DFT results

* CaPdAuGe (P4/nmm, tetragonal): r2SCAN cell volume 160.8 Å³, number of atoms in the cell 8
* MgCdSe2 (I-42d, tetragonal): PBEsol cell volume 433.5 Å³, number of atoms in the cell 16
* BaIn2Po4 (I422, tetragonal): r2SCAN cell volume (14 atoms) 574.7 Å³
* SiWO5 (I4mm, tetragonal): r2SCAN cell volume (Z = 2) 206.3 Å³
* BBO (R3c, rhombohedral): r2SCAN cell volume (hexagonal axes, 126 atoms) 1739 Å³
* Co3Pt2Ni4 (C2/m, monoclinic): EAM (force field) cell volume 207.5 Å³, number of formula units Z 2
* iron antimonate (Cmmm, orthorhombic): HISS cell volume (Z = 2) 130.2 Å³
* Ag6RhCl12 (R-3, rhombohedral): r²SCAN+rVV10 cell volume (hexagonal axes) 1270 Å³, number of atoms in the cell 57
* Fe2PtNi (Pmmm, orthorhombic): EAM (force field) cell volume (Z = 1) 47.31 Å³, volume per atom 11.83 Å³
* Ge2InSbTe5 (P3m1, trigonal): rev-vdW-DF2 cell volume 279.3 Å³, number of formula units Z 1
* Si3GeS8 (I-42m, tetragonal): rVV10 cell volume (24 atoms) 519.0 Å³
* CuHg3Al8 (Pm-3m, cubic): HSE06 cell volume 227.5 Å³, number of atoms in the cell 12, volume per atom 18.96 Å³